We ran r2SCAN+U on orthorhombic manganese(II) selenate (Cmcm) and found that its unit cell volume (Z = 4) is 317.0 Å³ and its volume per atom is 13.21 Å³. When tetragonal zinc telluride (P4<sub>2</sub>/mnm) is calculated with PBEsol0, the unit cell volume is 235.0 Å³ and the number of formula units Z is 4. We ran PBE on Pb2SnTiO6 (R3m) and found that its unit cell volume (hexagonal axes) is 404.3 Å³ and its number of formula units Z is 3. We ran HSE06 on rhombohedral CdGaAsS (R3m) and found that its unit cell volume (hexagonal axes) is 288.7 Å³ and its number of atoms in the cell is 12. We ran PBE on tetragonal Ce<sub>3</sub>Ga<sub>2</sub> (P4<sub>2</sub>/mnm) and found that its unit cell volume is 506.2 Å³ and its number of atoms in the cell is 20. When orthorhombic LaTi<sub>3</sub>SnBi<sub>3</sub> (Fmmm) is calculated with r²SCAN, the unit cell volume is 1560 Å³ and the number of formula units Z is 8. When rhombohedral Sb (R-3m) is calculated with PET-OMAD-S (machine-learned potential), the unit cell volume (hexagonal axes) is 178.6 Å³ and the number of atoms in the cell is 6. We ran r²SCAN on Cu2Si3B2S10 (C222) and found that its unit cell volume is 599.4 Å³ and its number of atoms in the cell is 34.